Computed values

B in place of Si at the interface of Ti(0001) on 4H-SiC(0001), 0.76×10¹⁴ per cm² by r2SCAN (remark: the reference site may not be converged; an idealized interface; this method failed its lab check on Si and Ge) -> dopant segregation energy, 4H-SiC bulk to interface -1.15 eV
scheelite-type YAsO4 by HSE06 -> lowest zone-center optical phonon frequency (negative if imaginary) 156.4 cm^-1
Au7AgSr2 (space group P-4m2, no. 115) by r2SCAN -> Bader partial charge averaged over Sr sites 1.49 e, Bader partial charge averaged over Ag sites 0.14 e, Bader partial charge averaged over Au sites -0.44 e
NbZr2Mg3N6 (space group C2/m, no. 12) by r2SCAN -> L* 54, CIELAB a* (+ red, − green) 1, CIELAB b* (+ yellow, − blue) -16, CIE 1976 a,b chroma 16
Au6MgGe2 (space group C2/m, no. 12) by r2SCAN -> L* 84, CIELAB a* (+ red, − green) 0.00, CIELAB b* (+ yellow, − blue) 4, CIE 1976 a,b chroma 4
ZnRh2Si (space group P4/mmm, no. 123) by SCAN -> formation energy per atom -0.8 eV/atom
TiRhPdAl (space group I-4m2) by r2SCAN -> number of electrons in occupied 3d states per Ti atom 2.8, barycentre of the filled part of the Ti 3d band referenced to the Fermi energy -2.66 eV, number of electrons in occupied 4d states per Rh atom 8.4, barycentre of the filled part of the Rh 4d band referenced to the Fermi energy -3.24 eV, number of electrons in occupied 4d states per Pd atom 9.2, barycentre of the filled part of the Pd 4d band referenced to the Fermi energy -4.35 eV
BiAgSrSe3 (100) surface (space group P21/m, no. 11), Ag-terminated, with Se beneath by r²SCAN+rVV10 -> tensile surface stress τ averaged over in-plane directions 0.5 N/m
Ag6F5 (space group C2/m, no. 12) by r2SCAN -> Bader partial charge averaged over Ag sites 0.61 e, Bader partial charge averaged over F sites -0.74 e
HfSeH2 (space group R-3m) by TASK -> harmonic average of the effective mass of holes over crystal directions 0.530 m0
Pd3ErS4 (space group Pm-3n, no. 223) by r2SCAN -> elastic constant C11 176 GPa, elastic constant C12 89.5 GPa, elastic constant C44 19.6 GPa
Sn4CuNi (space group P4/mmm, no. 123) by r2SCAN -> D(E) averaged from about 0.2 eV below to about 0.2 eV above EF 0.343 states/eV per atom